First-principles data

DFT-r2SCAN predicts that CuFe$_2$InSe$_4$ [I$\bar{4}$2m, #121] has a largest sphere-integrated spin magnetic moment of 3.27 Bohr magnetons, a mean spin-splitting energy over the uppermost 1 eV of the occupied bands of 0.020 eV, a mean spin splitting ⟨ΔE$_s$⟩ of the empty bands (lowest 1 eV) of 0.013 eV and an energy difference E$_{non}$-AM − E$_{AM}$ between the most stable non-altermagnetic and altermagnetic orders of 5.0 meV per magnetic atom.